ditantalum silicide (Ta2Si) (space group I4/mcm) / r2SCAN+rVV10 / principal EFG component Vzz at Ta: 10.69 10²¹ V/m² / ηQ(Ta): 0.07 / highest ¹⁸¹Ta NQR frequency: 175.46 MHz / CQ(¹⁸¹Ta): 819.26 MHz
TaNiTe2 (space group Pmna) / r2SCAN+rVV10 / principal EFG component Vzz at Ta: 17.27 10²¹ V/m² / ηQ(Ta): 0.12 / highest ¹⁸¹Ta NQR frequency: 283.2 MHz / CQ(¹⁸¹Ta): 1323.4 MHz